DFT results

r2SCAN+rVV10 with HSE06 band edges predicts that Imma Zn2SnO4(100) [spinel (110)] on F-43m AlSb(110) has a VBO (Zn2SnO4 relative to AlSb) of -2.26 eV and a CBO (Zn2SnO4 relative to AlSb) of -1.00 eV.

BEEF-vdW predicts that Sc2GaAlN4 [P4/mmm] (at 1.5 GPa) has a calculated E_g^dir of 0.727 eV.

SCAN predicts that TaRh [R-3m] (remark: doubtful: it includes the strain energy of another functional's geometry) has a structural energy difference relative to the Pmma form of 313.1 meV atom⁻¹.

r2SCAN+rVV10 gives CaY2Bi2 [P4/mbm] a V/N of 30.1 A^3/atom.

r2SCAN+rVV10 gives C12H16Br2CuN4O2 [P-1] a B_0 of 13 GPa.

r2SCAN gives Zr2CuSb [P21/m] an Im ε_inter at ħω = 3 eV of 13 and an Im ε_inter at ħω = 5 eV of 10.

r2SCAN predicts that Sc3PdN [Cmcm] has an average Bader volume per Sc atom of 12.1 Å³, an average Bader volume per Pd atom of 31.8 Å³ and an average Bader volume per N atom of 15.1 Å³.

PET-OMat-S (machine-learned potential) predicts that ordered AlP0.2As0.4Sb0.4 [Imm2] has a lowest optical-branch frequency at the BZ center (negative for an imaginary mode) of 60.57 cm^-1.

ensemble Monte Carlo (on r2SCAN's valleys corrected by HSE06) predicts that Y4C3 [I-43d] (bands: hse06, direction: fastest, kelvin: 300, field: 100, length: 50) (remark: with imaginary phonons left out) has a longitudinal electron mobility (∥ E, Monte Carlo) of 280 cm²/(V s).

PBEsol gives Hf3Se [Cmcm] (cell parameters taken from Ti3Se) (remark: without LO-TO splitting) a highest Γ-point phonon frequency of 312 cm^-1.

PET-OMat-S (machine-learned potential) predicts that MnGaGe [P4/nmm] (-1.2% biaxial strain parallel to (100)) has a lowest optical-branch frequency at the BZ center (negative for an imaginary mode) of 82.67 cm^-1.

HSE06 gives C16H20FeLiN [P-1] a calculated E_g^dir of 4.72 eV and a calculated E_g (with SOC) of 4.71 eV.